Q: What does r2SCAN+rVV10 give for C14H9BrO3S (P21)?
A: The E_above_hull is 304 meV atom⁻¹, the cohesive energy is 5.18 eV/atom and the density ρ is 1.87 g/cc.

Task: estimate the r2SCAN result for Ce3NiPt2In3 (P-62m).
Answer: ρλ figure of merit along the worst transport axis 28.8 ×10⁻¹⁶ Ω m² and degree of spin polarization of the current -48 %

Q: What does HSE06+D3 give for C₁₂H₁₈Cd₂Cl₄N₆Se₂ (P1̄, #2)?
A: The computed band gap is 3.71 eV.

Task: estimate the r2SCAN result for Pd₂PtCu₂ (Cmmm, #65).
Answer: density of states at the Fermi level with spin-orbit coupling 0.78 per eV per atom

Task: estimate the r2SCAN result for BaCu₃O₄ (Cmmm, #65) (evaluated at temperature T = 300 K).
Answer: κ_lat (a axis) 7.4 W m⁻¹ K⁻¹, lattice thermal conductivity κ_l in the b direction 6.5 W m⁻¹ K⁻¹ and lattice thermal conductivity κ_l in the c direction 2.8 W m⁻¹ K⁻¹

Task: estimate the r2SCAN+rVV10 result for C₂₈H₂₈N₂NiO₂S₄ (P1̄, #2).
Answer: E_above_hull 183 meV atom⁻¹, cohesive energy 4.91 eV/atom and density ρ 1.53 g/cc

Task: estimate the CAM-B3LYP result for Cd₂Mn₂SSe₃ (P1, #1) (under uniaxial strain of +1.2% in the [001] direction).
Answer: largest local magnetic moment (spin contribution) 4.481 Bohr magnetons

Task: estimate the r2SCAN with spin–orbit coupling result for chalcopyrite GaAs₀.₅P₀.₅.
Answer: undoped Seebeck coefficient at 900 K in the density-of-states scattering model -206 μV/K

Q: What does HISS give for MgVO₃ (Cmcm, #63)?
A: The computed HOMO-LUMO energy gap ΔE_HL is 5.478 eV and the largest local magnetic moment (spin contribution) is 0.782 Bohr magnetons.

Task: estimate the r2SCAN result for ScTaN₂ (P6₃/mmc, #194).
Answer: G-modulus 211 GPa and E-modulus 511 GPa

Task: estimate the r2SCAN result for Rb₂Ba(CO₃)₂ (R3̄m, #166).
Answer: density ρ 3.75 g/cc, energy above the convex hull of competing phases 25 meV atom⁻¹ and cohesive energy 5.37 eV/atom

Task: estimate the HSE06 result for the (100) Hg₂SnS₂Br₂ surface (P2₁/c, #14) (Br termination above SnS, from the bulk band edges).
Answer: surface ionization energy 6.16 eV

Task: estimate the r2SCAN result for Pd₃Au₂Al₄ (C2/m, #12).
Answer: ρλ figure of merit along the worst transport axis 15.1 ×10⁻¹⁶ Ω m²

Q: What does r2SCAN give for AgHf₄N₃ (R3̄m, #166)?
A: The interband ε_2 at 3 eV is 5.2 and the interband ε_2 at 5 eV is 4.7.

Task: estimate the HSE06 result for RbCdRuCl₆ (C2, #5).
Answer: size of the largest magnetic moment inside any ruthenium atomic sphere 0.76 Bohr magnetons

Q: What does PBEsol give for Hf5FeS6 (P-31m) (remark: not the ground state)?
A: The VRH Poisson's ratio is 0.263, the isotropic aggregate V_P is 5.212 km s⁻¹, the v_t (polycrystal) is 2.956 km s⁻¹ and the elastic Debye temperature θ_D is 387.1 K.

Q: What does r2SCAN give for AlB₂ (P6/mmm, #191)?
A: The proportion of the positive part of the thermal expansion coefficient α at 300 K cancelled by phonons with Grüneisen parameter γ < 0, from the r2SCAN functional is 0.00 % and the orientationally averaged coefficient of linear thermal expansion α_L at 300 K from fully quasiharmonic r²SCAN calculations is 10.8 10⁻⁶/K.

Q: What does r2SCAN with spin–orbit coupling give for hole transport in Sr₄Bi₂O (I4mm, #107) (remark: The undoped crystal's own electrons and holes change the coefficient by 10 μV/K or more up to 10¹⁸ per cm³ at 900 K, and the second set's often at heavier doping and lower temperature too. Those values hang on the gap, and on giving electrons and holes the same relaxation time. r2SCAN usually makes a gap too narrow. HSE06 gives these bands a gap of 0.88 eV)?
A: The maximum PF/τ at 300 K with a Seebeck coefficient of at least 100 μV/K in magnitude is 5.0 ×10¹⁰ W/(m K² s).

Task: estimate the r2SCAN result for β-Tm₂Si₂O₇.
Answer: formation energy per atom -3.56 eV/atom

Q: What does r2SCAN+D3(BJ) give for an atomically thin sheet of HfTi₂VSe₈ (P2/m, #10) (1L)?
A: The cleavage energy is 0.42 J/m².

Task: estimate the r2SCAN+U result for MgCrP₂O₇ (P1̄, #2).
Answer: average on-site plus induced spin moment μ_s per Cr 4 Bohr magnetons

Q: What does HSE06 give for K₂BiNpS₄ (P2/m, #10)?
A: The computed band gap is 1.72 eV.

Q: What does rMS-RPBEl give for Al₂GaN₂As (I4mm, #107)?
A: The volume per atom is 12.8 Å³/atom.

Task: estimate the r2SCAN with HSE06 band edges result for substitutional Mg on the Cu site in Rb₂Cu₂TiS₄ (P4₂/mcm, #132) (remark: further charges may be stable).
Answer: number of unpaired electrons in the +1 charge state 0.00 and number of unpaired electrons in the 0 charge state 1